DFT results

PbZn₄SiTeO₁₀ in Pnma by r2SCAN meta-GGA => calculated direct band gap 3.19 eV, calculated band gap including spin-orbit coupling 3.19 eV
magnesium ruthenium silicide Mg₂RuSi in P6₃/mmc by r2SCAN meta-GGA => ε2^inter(3 eV) 8.9, ε2^inter(5 eV) 8.3
strontium lanthanum bromide SrLaBr₅ in P2₁/m by r2SCAN+rVV10 => hole effective mass at 10° from the normal to the bc plane 1.4 m0, hole effective mass along b 11 m0, valence-band hole effective mass at an angle of 10° to c 12 m0
LiH₄IO₆·H₂O in P1̄ by r2SCAN+rVV10 => absolute value of the nuclear quadrupole coupling constant of iodine 370 MHz, max. NQR freq. (I) 111 MHz
Cu₂CdSnTe₃Se in Cm by GW (G₀W₀@HSE06) => quasiparticle residue at the bottom of the conduction band 0.77
PtAg5Zn6 in Immm by r2SCAN meta-GGA => wavelength of the dip in reflectivity 470 nm, R_min at the reflectivity dip 43 %
La3Cu3Ga in Cmcm by r2SCAN meta-GGA => unscreened Drude plasma frequency ħω_p 2.55 eV, minimum unscreened ħω_p over polarizations 2.21 eV, lowest plasmon excitation energy 12.18 eV, plasmonic figure of merit −ε′/ε″ at 633 nm 0.44, αs (opaque sample) 36 %, VLT (10 nm film) 26 %
copper tin niobium sulfide CuSnNb₃S₆ in P6₃ by r2SCAN meta-GGA => net magnetization 0.00 μB/atom
MnRuIr₄ intermetallic in Pmmm by r2SCAN meta-GGA => shear modulus G 189 GPa, Young modulus 471 GPa, Poisson's ratio (μ) 0.24, theoretical density 18.4 g/cm³, bulk modulus 307 GPa, universal anisotropy 0.29
rubidium lithium plutonium chloride RbLi₂PuCl₆ in R3̄ by r2SCAN+rVV10 => net magnetization 0.50 μB/atom
La₂Ni₂ZnGa₃ intermetallic in Cmmm by r2SCAN meta-GGA => bulk modulus B0 88 GPa
Ca₃RhIn₃Sn₂ intermetallic in P6̄2m by r2SCAN meta-GGA => shear modulus G 31.6 GPa, Young modulus 80.1 GPa, Poisson's ratio (μ) 0.27, theoretical density 5.92 g/cm³, bulk modulus 57.1 GPa, universal anisotropy 0.34
I4̄2d zinc germanium arsenide (101) deposited on I4̄2d zinc germanium phosphide (101), lattice match 2 by r2SCAN+rVV10 => ideal work of separation 1.98 J/m^2, shortest interatomic distance across the interface 2.33 Å
Heusler MnIr2Al in Fm-3m by PET-OMat-S (machine-learned potential) => minimum optical phonon frequency ω_min at the Γ point (imaginary modes negative) 149.0 1/cm
TlCl2 in I41/a, holes by r2SCAN+SOC (remark: The holes are so heavy that they may hop rather than move in bands, which the calculation assumes) => 900 K Seebeck coefficient when doped to 1e+18 carriers per cubic centimeter 817 uV/K, 900 K Seebeck coefficient when doped to 1e+19 carriers per cubic centimeter 619 uV/K, 900 K Seebeck coefficient when doped to 1e+20 carriers per cubic centimeter 420 uV/K, 900 K Seebeck coefficient when doped to 1e+21 carriers per cubic centimeter 223 uV/K
ordered InAs₀.₅P₀.₅ in I4̄2d by r2SCAN+rVV10 => Vzz(In) -1.44 ×10²¹ V/m², EFG asymmetry parameter η at the In site 0.95, absolute value of the nuclear quadrupole coupling constant of indium 26.8 MHz, max. NQR freq. (In) 4.12 MHz, Vzz(As) -0.50 ×10²¹ V/m², EFG asymmetry parameter η at the As site 0.00
CrI3 in C2/m, at 300 K by r2SCAN+U+rVV10 => median velocity of phonons carrying heat along the best-conducting direction 1.2 km s⁻¹, κ-weighted median phonon lifetime for transport along the most conductive direction 16 ps
PuSbOSe2 in P4/nmm by r2SCAN+rVV10 => atomic volume 22.3 Å³/atom
ordered Cd₀.₇₅Zn₀.₂₅Br₂ in R3̄m by r2SCAN+rVV10 => convex hull distance ΔE_hull 18 meV per atom, cohesive energy 2.48 eV per atom, theoretical density 5.17 g/cm³
P4̄m2 AlInP₂ (112) [zincblende (110)]/I4̄2d copper indium sulfide (110) junction, lattice match 2 by r2SCAN+rVV10 with dielectric-dependent hybrid r2SCAN band edges (remark: not checked against measurements) => band offset VBM(film) − VBM(substrate) -0.19 eV, band offset CBM(film) − CBM(substrate) 1.03 eV
kagome Fe3Sn2 in R-3m by r2SCAN meta-GGA => DOS at EF with SOC 0.54 per eV per atom
iron silver antimonide FeAgSb₆ in C2/m by r2SCAN+rVV10 => Vzz(Fe) -1.77 ×10²¹ V/m², EFG asymmetry parameter η at the Fe site 0.79, Vzz(Ag) 1.01 ×10²¹ V/m², EFG asymmetry parameter η at the Ag site 0.82
orthorhombic strontium bismuth tantalate in Cmc2₁, Li at the Sr position by r2SCAN with HSE06 band edges => transition level ε(0/-1) measured from the VBM 0.84 eV, transition level ε(0/-1) measured down from the CBM 2.92 eV
Ba₄AlSbO₈ in Cmmm by r2SCAN meta-GGA => wavenumber of the highest-lying longitudinal polar phonon 640 1/cm